Calculated properties

[r2SCAN+rVV10] Na4P2Se6 [#64]: unit cell volume (48 atoms) = 1225 Å³, volume per atom = 25.52 Å³
[r²SCAN] La2ZnSi [P21/m]: cell volume (Z = 2) = 214.8 Å³
[vdW-DF-cx] Nb3WSe8 [#194]: unit cell volume = 496.1 Å³, number of formula units Z = 2
[HSE] MnRuP [#189] (remark: not the ground state): unit cell volume (Z = 3) = 121.0 Å³
[GGA-PBEsol] Ta [Pm-3n]: volume of the conventional unit cell (8 atoms) = 145.1 Å³
[GGA-PBEsol] ZnTi [#187]: unit cell volume (Z = 3) = 93.10 Å³
[PET-OMat-S (machine-learned potential)] Li2BaSiSTe2Se [#8]: cell volume V (Z = 2) = 446.9 Å³
[r2SCAN+rVV10] SrGa2Se4 [#97]: cell volume V (14 atoms) = 369.7 Å³
[PET-MAD-S 1.6+D3(BJ) (machine-learned potential)] Cs2MgSnTe4 [#121]: conventional cell volume = 617.4 Å³, number of atoms in the cell = 16
[GGA-PBEsol] Hf5Ga2Ge3 [R-3m]: unit cell volume (hexagonal axes) = 592.5 Å³, number of atoms in the cell = 30
[r2SCAN+rVV10] GaAlGe2Se2 [#160]: cell volume V (hexagonal axes) = 434.3 Å³, number of atoms in the cell = 18, volume per atom = 24.13 Å³
[SevenNet-0 (machine-learned potential)] Sc4CuAuAg6 [#107]: volume of the conventional unit cell = 447.3 Å³, number of atoms in the cell = 24
[r²SCAN] La5Ga4Al [P4/mmm]: unit cell volume (10 atoms) = 269.9 Å³
[r2SCAN+rVV10] Zr3N2Se2I2 [P-3m1]: conventional cell volume (Z = 1) = 204.7 Å³, volume per atom = 22.74 Å³
[GGA-PBEsol] YNi4P2 [#136]: conventional cell volume = 175.0 Å³, number of formula units Z = 2
[r2SCAN+rVV10] Y2ONF [#164]: volume of the unit cell = 138.1 Å³, number of formula units Z = 2
[HISS] FrRbAg2Se2 [#12]: unit cell volume (Z = 2) = 380.9 Å³
[r²SCAN] B2 NiAl [#221]: volume of the unit cell = 23.40 Å³, number of atoms in the cell = 2
[GGA-PBEsol] CdZn2SeTe2 [I-4m2]: unit-cell volume (12 atoms) = 335.4 Å³, volume per atom = 27.95 Å³
[EAM (force field)] Fe6PtPd [P4/mmm]: cell volume (Z = 1) = 98.42 Å³
[r²SCAN] Pd4In [#87]: conventional cell volume (10 atoms) = 157.4 Å³
[SevenNet-0 (machine-learned potential)] MgRuPBi [#160]: volume of the conventional unit cell (hexagonal axes, Z = 3) = 269.6 Å³
[SCAN+rVV10] fluorite-type SnO2 [#225]: unit cell volume = 129.9 Å³, number of formula units Z = 4
[MACE-MPA-0 (machine-learned potential)] Lu3Sc3In2O [#42]: unit cell volume (Z = 4) = 791.9 Å³, volume per atom = 22.00 Å³